Computed values

Al3Ir (#194) was studied in r2SCAN, where its total DOS at the Fermi energy calculated with SOC equals 0.23 per eV per atom and its cohesive energy with SOC equals 5.03 eV atom⁻¹.
C2FKO4Sn (#14) was studied in r2SCAN+rVV10, where its average on-site force constant of K equals 41 N/m, its average on-site force constant of Sn equals 172 N/m, its average on-site force constant of C equals 857 N/m, its average on-site force constant of O equals 416 N/m and its average on-site force constant of F equals 94 N/m.
O4OsTl (#88) was studied in r2SCAN, where its formation energy per atom equals -1.02 eV atom⁻¹.
Within r2SCAN, BF10PSr (#189) is found to have a largest purely electronic Pockels coefficient rel of 0.01 pm/V.
Within PBEsol, GaN2NiZr4 (#187) (on the lattice of Ti4NiGaN2) is found to have a density of states within about 0.2 eV of the Fermi energy of 0.544 states/eV per atom.
A neutral vacant iridium site (Va_{Ir}) (next to 11 Ir and 1 Mn) in Ir8Mn (#139) (27-atom cell, Mn-rich) was studied in PBEsol (remark: doubtful), where its formation enthalpy equals 2.52 eV.
germanium/InAlP (In fraction 0.6875), strained to Ge (110) was studied in HSE06 + spin-orbit coupling (remark: this method failed a lab check: barrier for electrons), where its conduction band lineup (In0.6875Al0.3125P measured from Ge) equals 0.223 eV.
Cu4In6Y (#121) was studied in r2SCAN, where its Drude plasma energy ħΩ_p equals 4.19 eV, its Fermi-surface rms average of vF equals 6.91 ×10⁵ m/s, its ρλ equals 20.9 ×10⁻¹⁶ Ω m², its lowest plasma frequency ωp equals 3.72 eV, its largest principal plasma frequency equals 4.40 eV and its electrical resistivity times electron mean free path (ρ·λ) for transport along the best axis equals 19.1 ×10⁻¹⁶ Ω m².
Within HSE06 + spin-orbit coupling, As4Ca3P2Sr3 (#189) is found to have a thermopower S (undoped, a direction, 300 K) of 518 uV/K, a thermopower S (undoped, a direction, 600 K) of 358 uV/K, a thermopower S (undoped, a direction, 900 K) of 321 uV/K, an undoped thermopower at 300 K with ∇T along c of -813 uV/K, an undoped thermopower at 600 K with ∇T along c of -503 uV/K and an undoped thermopower at 900 K with ∇T along c of -396 uV/K.
Within a dielectric-dependent hybrid + spin-orbit coupling, barium titanate/SrHf0.25Sn0.75O3, strained to BaTiO3 (001) (remark: this method failed a lab check: barrier for electrons) is found to have a conduction band lineup (SrHf0.25Sn0.75O3 measured from BaTiO3) of 1.372 eV.
Fe4SbZr (#216) was studied in r2SCAN, where its density of states at the Fermi level equals 0.21 per eV per atom.
InNbPd6 (#123) was studied in r2SCAN, where its average Bader volume of Nb equals 12.6 Å^3, its average Bader volume of Pd equals 16.2 Å^3 and its average Bader volume of In equals 15.0 Å^3.
Within r2SCAN, Nb2Co2Zn (P4/mbm) is found to have a Nb 4d orbital occupancy per atom of 4.5, an occupied Nb 4d band center relative to the Fermi level of -2.65 eV, a Co 3d orbital occupancy per atom of 7.8, an occupied Co 3d band center relative to the Fermi level of -2.28 eV, a Zn 3d orbital occupancy per atom of 9.9 and an occupied Zn 3d band center relative to the Fermi level of -7.20 eV.
Within r2SCAN, BaCuInSn2 (#44) is found to have a worst-axis ρ0λ of 33.7 ×10⁻¹⁶ Ω m².
ordered Y3Mg0.5Zn0.5 (#139) was studied in r2SCAN, where its λ at the reflectance dip equals 520 nm and its reflectivity at the bottom of the spectral dip equals 44 %.
Within r2SCAN+rVV10, ordered Cs0.8Rb0.2I (#139) is found to have a V/N of 55.1 Å³ per atom.
F substituting for O (4-fold site) in La2ScPdO6 (C2/m) (1 in 18) was studied in PBEsol, where its density of states within about 0.4 eV of the Fermi energy equals 0.245 states/eV per atom.
A neutral S vacancy in KCNS (Pbcm) (32-atom cell, from the pure elements) was studied in PBEsol, where its formation enthalpy equals 1.39 eV.
BaGeN2 (#122) was studied in r2SCAN, where its mean atoms-in-molecules (AIM) charge on Ba equals 1.43 e, its mean atoms-in-molecules (AIM) charge on Ge equals 1.98 e and its mean atoms-in-molecules (AIM) charge on N equals -1.70 e.
Within r2SCAN, the (101) surface of Ni2RhZr (#123) is found to have a work function of 4.03 eV.
Within r2SCAN+rVV10 with HSE06 band edges, a hexagonal rhenium(0001)/trigonal germanium dioxide (10-11) Schottky contact (remark: this method failed a lab check: a barrier's change between two metals on one substrate) is found to have an electron Schottky barrier of 1.23 eV and a hole Schottky barrier of 4.20 eV.
Hf9Fe6CoIn14 (Fm-3m) was studied in PBE, where its largest on-site spin moment equals 0.000 μ_B.
Within r2SCAN+rVV10, C10H18Cl4CoN2O2 (#2) is found to have a formation energy per atom of -0.41 eV atom⁻¹.
The (110) surface of C18H30CdN4O6S2 (#2) (top layer H (out of C3H), then H, H (out of CNH), C (out of CH), H, a half-occupied layer of H, H (out of CH), CN (out of CNH), CH, 2 H, OH3, 3 C (out of C3H) and C, from the bulk band edges) was studied in r2SCAN+rVV10, where its surface electron affinity χ equals 2.20 eV.
Within r2SCAN, AgAlLaSc (#216) is found to have an ε2 at 3 eV excluding the intraband (Drude) term of 15 and an ε2 at 5 eV excluding the intraband (Drude) term of 4.0.
The (101) surface of ordered Mg0.5Cd0.25Zn0.25S (#121) (top layer a half-occupied layer of Mg, then S, from the bulk band edges) was studied in HSE06, where its surface ionization potential equals 6.64 eV.
Within r2SCAN+U, CuO6SeZn2 (#15) is found to have an EFG Vzz (Cu) of -19.9 ×10²¹ V/m², a Cu quadrupolar asymmetry parameter ηQ of 0.17, a magnitude of the Cu quadrupole coupling constant of 106 MHz, a highest zero-field quadrupole resonance frequency of the Cu nuclei of 53.3 MHz, an EFG Vzz (Zn) of -3.58 ×10²¹ V/m² and a Zn quadrupolar asymmetry parameter ηQ of 0.64.
Within r2SCAN + spin-orbit coupling, holes in SrYScTe4 (P2/m) (remark: The undoped crystal's own electrons and holes change the coefficient by 10 μV/K or more up to 10¹⁸ per cm³ at 600 K and up to 10¹⁹ at 900 K, and the second set's often at heavier doping and lower temperature too. Those values hang on the gap, and on giving electrons and holes the same relaxation time. r2SCAN usually makes a gap too narrow. HSE06 gives these bands a gap of 0.73 eV) is found to have a thermopower S with 1e+18 carriers/cm³ at 600 K of 264 uV/K, a thermopower S with 1e+19 carriers/cm³ at 600 K of 268 uV/K, a thermopower S with 1e+20 carriers/cm³ at 600 K of 123 uV/K and a thermopower S with 1e+21 carriers/cm³ at 600 K of 42 uV/K.
Cr4RuTa5 (#123) was studied in r2SCAN, where its formation energy per atom equals -0.07 eV atom⁻¹.
Within r2SCAN+U, the (11-20) surface of Ca4CoO6 (R-3c) is found to have a ΔE_ads(CO) at a metal/metalloid cation site of -0.40 eV.
A random solid solution of Mg0.5Pd0.5F2 (#136) was studied in r2SCAN, where its mean nearest-neighbor Mg–F bond distance equals 2.02 Å and its mean nearest-neighbor Pd–F bond distance equals 2.16 Å.
Within DD-RSH-CAM, yttrium replacing cerium (Y_{Ce}) in CeHf3O8 (#2) is found to have a (+1/0) donor level above the valence band of 0.92 eV, a (+1/0) donor level below the conduction band of 5.01 eV, a (0/-1) acceptor level above the valence band of 1.61 eV and a (0/-1) acceptor level below the conduction band of 4.32 eV.